DFT results

Crystal & Space group & Theory & Rigidity modulus [GPa] & Young's modulus (Y) [GPa] \\
\hline
Tl2BaSnTe4 & I-42m & r2SCAN+rVV10 & 8 & 22 \\
hexagonal LuCuSn & #186 & DFT-r2SCAN & 61.1 & 149 \\